Formula & Symmetry & Theory & Net moment [μB/formula unit] \\
\hline
tin(II) sulfate & I4_1/amd, No. 141 & DFT-HSE06 & 0.00 \\